Simulation summary

hexagonal Ge2 Ir3 La1 (No. 191), pair: Ge Ir | PET-MAD, in a cluster expansion on structures that the potential relaxed and DFT didn't (remark: or higher) | order–disorder transition temperature from an MLIP-based cluster expansion: 4000 K | onset temperature of the fully disordered phase (ML-potential cluster expansion): 4000 K